DFT results

YMg11Rh (C2/m) by r²SCAN => reflectivity (450 nm) 69 %, reflectivity (550 nm) 65 %, reflectivity (633 nm) 66 %, reflectivity (650 nm) 67 %
Sc<sub>2</sub>Au<sub>3</sub>Zn (P-3m1, #164) by r²SCAN => reflectivity (450 nm) 40 %, reflectivity (550 nm) 47 %, reflectivity (633 nm) 60 %, reflectivity (650 nm) 62 %
Ta<sub>3</sub>Nb<sub>2</sub>W (Imma, #74) by r²SCAN => reflectivity (450 nm) 49 %, reflectivity (550 nm) 46 %, reflectivity (633 nm) 51 %, reflectivity (650 nm) 53 %
HfTaGa (Fmmm, #69) by r²SCAN => reflectivity (450 nm) 48 %, reflectivity (550 nm) 49 %, reflectivity (633 nm) 50 %, reflectivity (650 nm) 50 %
Ag<sub>3</sub>Sc<sub>3</sub>TiTe<sub>8</sub> (R-3m, #166) by r2SCAN+rVV10 => reflectivity (450 nm) 37 %, reflectivity (550 nm) 34 %, reflectivity (633 nm) 34 %, reflectivity (650 nm) 34 %
YRh<sub>2</sub>Ge<sub>2</sub> (P4/nmm, #129) by r²SCAN => reflectivity (450 nm) 46 %, reflectivity (550 nm) 47 %, reflectivity (633 nm) 58 %, reflectivity (650 nm) 57 %
Cu<sub>6</sub>ZnGa<sub>2</sub> (C2/m, #12) by r²SCAN => reflectivity (450 nm) 58 %, reflectivity (550 nm) 64 %, reflectivity (633 nm) 69 %, reflectivity (650 nm) 71 %
Y<sub>6</sub>Pd<sub>2</sub>Al (Immm, #71) by r²SCAN => reflectivity (450 nm) 51 %, reflectivity (550 nm) 55 %, reflectivity (633 nm) 54 %, reflectivity (650 nm) 55 %
La<sub>6</sub>PdAg<sub>5</sub> (Cmmm, #65) by r²SCAN => reflectivity (450 nm) 47 %, reflectivity (550 nm) 51 %, reflectivity (633 nm) 47 %, reflectivity (650 nm) 50 %
Sc5Pt2 (Ibam) by r²SCAN => reflectivity (450 nm) 41 %, reflectivity (550 nm) 46 %, reflectivity (633 nm) 51 %, reflectivity (650 nm) 51 %
SrSn<sub>2</sub>Bi (P4/mmm, #123) by r2SCAN+rVV10 => reflectivity (450 nm) 76 %, reflectivity (550 nm) 80 %, reflectivity (633 nm) 80 %, reflectivity (650 nm) 80 %
SrNiPt2Ga4 (R-3m) by r²SCAN => reflectivity (450 nm) 46 %, reflectivity (550 nm) 53 %, reflectivity (633 nm) 56 %, reflectivity (650 nm) 57 %
Ta2CoB2 (Immm) by r²SCAN => reflectivity (450 nm) 48 %, reflectivity (550 nm) 48 %, reflectivity (633 nm) 51 %, reflectivity (650 nm) 52 %
Y<sub>4</sub>IrPd<sub>3</sub> (Pmm2, #25) by r²SCAN => reflectivity (450 nm) 47 %, reflectivity (550 nm) 51 %, reflectivity (633 nm) 52 %, reflectivity (650 nm) 52 %
CoNiPt2 (Pmmm) by r²SCAN => reflectivity (450 nm) 66 %, reflectivity (550 nm) 68 %, reflectivity (633 nm) 67 %, reflectivity (650 nm) 67 %
LaPd<sub>2</sub>Si<sub>2</sub> (I4/mmm, #139) by r²SCAN => reflectivity (450 nm) 39 %, reflectivity (550 nm) 44 %, reflectivity (633 nm) 51 %, reflectivity (650 nm) 54 %